Calculated properties

Formula & Space group & Case & Theory & Remark & Defect formation energy [eV] \\
\hline
La2Zn5Al3 & P-4m2 & neutral Al vacancy (5-fold site), 30-atom cell, from the pure elements & r2SCAN+SOC & doubtful: it includes the strain energy of another functional's geometry & 1.4 \\
MgPb2SnS4 & P-1 & neutral Mg interstitial, 32-atom cell, from the pure elements & DFT (LDA) & doubtful: it includes the strain energy of another functional's geometry & 0.9 \\
Pb2CdS3 & P-3m1 & neutral Cd vacancy, 24-atom cell, from the pure elements & SCAN & doubtful: it includes the strain energy of another functional's geometry & 2.6 \\
Ga2BP3 & P3m1, no. 156 & neutral Ga vacancy (site 4 of 4), 48-site supercell, all Δμ = 0 relative to the elemental phases & SCAN & doubtful: it includes the strain energy of another functional's geometry & 3.3 \\